Computed values

We ran r2SCAN on titanium iridium carbide (Ti3Ir2C2) (No. 166) and found that its cell volume V (hexagonal axes, Z = 3) is 257.2 Å³.
We ran PBEsol on tungsten aluminum boride (W8AlB3) (No. 89) and found that its cell volume V (Z = 1) is 154.2 Å³.
We ran HSE06 on YSn intermetallic (No. 11) and found that its unit cell volume is 109.4 Å³, its number of formula units Z is 2 and its volume per atom is 27.36 Å³.
We ran r2SCAN on potassium magnesium indium arsenide (KMg4InAs4) (No. 119) and found that its cell volume is 523.6 Å³, its number of formula units Z is 2 and its volume per atom is 26.18 Å³.
We ran r2SCAN+rVV10 on Ga(NH3)3F3 (No. 14) and found that its cell volume V is 489.0 Å³ and its number of atoms in the cell is 64.
We ran PBEsol on CoAg (P4/mmm) and found that its unit-cell volume is 27.29 Å³ and its number of atoms in the cell is 2.
We ran r2SCAN+rVV10 on Cu2SiSe3 (Cmc21) and found that its cell volume V is 489.8 Å³ and its number of atoms in the cell is 24.
When barium calcium vanadium oxide (BaCaV2O6) (No. 187) is calculated with PET-OMat-S (machine-learned potential), the unit cell volume is 134.6 Å³, the number of formula units Z is 1 and the volume per atom is 13.46 Å³.
When nickel oxide (Ni7O8) (No. 225) is calculated with HSE06, the unit-cell volume is 568.8 Å³ and the number of atoms in the cell is 60.
We ran r2SCAN+rVV10 on VS (Pmmn) and found that its volume of the unit cell is 62.76 Å³ and its number of atoms in the cell is 4.
We ran r2SCAN on Cs3RbSn4 intermetallic (No. 11) and found that its volume of the unit cell is 770.2 Å³, its number of formula units Z is 2 and its volume per atom is 48.14 Å³.
We ran PBEsol on thallium tantalum niobium selenide (Tl6TaNbSe8) (No. 215) and found that its cell volume V is 473.9 Å³ and its number of formula units Z is 1.
We ran r2SCAN+U on cesium potassium titanium fluoride (Cs2K2Ti3F12) (No. 166) and found that its unit cell volume (hexagonal axes, Z = 3) is 951.3 Å³.
We ran PBEsol on indium carbide (In4C3) (No. 166) and found that its unit cell volume (hexagonal axes) is 351.2 Å³ and its number of atoms in the cell is 21.
We ran EAM (force field) on PtCu3 intermetallic (No. 166) and found that its unit cell volume (hexagonal axes) is 148.1 Å³ and its number of atoms in the cell is 12.
When TaO2Cl (Cmcm) is calculated with r2SCAN+rVV10, the unit-cell volume (16 atoms) is 252.3 Å³.
We ran HISS+SOC on ZnPd2Cu intermetallic (No. 225) and found that its volume of the unit cell (Z = 4) is 219.2 Å³ and its volume per atom is 13.70 Å³.
When Sn3SbTe2 (No. 71) is calculated with r2SCAN+rVV10, the unit cell volume (12 atoms) is 364.9 Å³.
When Sn3Ge20 (Pm-3n) is calculated with r2SCAN+rVV10, the unit cell volume is 1259 Å³, the number of formula units Z is 2 and the volume per atom is 27.37 Å³.
When Te2SO3 (P21) is calculated with r2SCAN+rVV10, the unit cell volume (72 atoms) is 1402 Å³ and the volume per atom is 19.47 Å³.
We ran r2SCAN+rVV10 on C6H2NF5 (Cc) and found that its unit-cell volume is 571.2 Å³ and its number of atoms in the cell is 56.
When Ti5CN4 (No. 166) is calculated with PET-OMat-S (machine-learned potential), the unit cell volume (hexagonal axes, 30 atoms) is 292.0 Å³.
When RuFe2AlC (P4/mmm) is calculated with PBEsol, the volume of the unit cell is 55.63 Å³, the number of formula units Z is 1 and the volume per atom is 11.13 Å³.
When Sb3GaN4 (No. 156) is calculated with HISS, the unit cell volume (8 atoms) is 120.0 Å³.
When lanthanum dysprosium germanide (La2Dy3Ge4) (No. 14) is calculated with r2SCAN, the volume of the unit cell (Z = 2) is 465.1 Å³ and the volume per atom is 25.84 Å³.
We ran r2SCAN on barium copper telluride (BaCu2Te2) (No. 62) and found that its unit cell volume (20 atoms) is 517.2 Å³.
When thallium holmium plutonium sulfide (Tl4Ho3PuS8) (No. 166) is calculated with r2SCAN+rVV10, the cell volume (hexagonal axes) is 1236 Å³ and the number of atoms in the cell is 48.
When Fe7Ni intermetallic (No. 65) is calculated with EAM (force field), the conventional cell volume is 187.5 Å³ and the number of atoms in the cell is 16.
When platinum copper telluride (PtCuTe2) (No. 123) is calculated with PET-OMat-S (machine-learned potential), the unit-cell volume is 85.11 Å³ and the number of atoms in the cell is 4.
When sodium copper oxide (NaCuO2) (No. 12) is calculated with optB88-vdW, the cell volume is 95.14 Å³ and the number of atoms in the cell is 8.
When ordered BaIn0.25Ga0.75 (No. 25) is calculated with r2SCAN, the volume of the conventional unit cell (8 atoms) is 295.7 Å³.
We ran BEEF-vdW on thortveitite (Sc2Si2O7) (C2/m) and found that its unit-cell volume (22 atoms) is 261.0 Å³.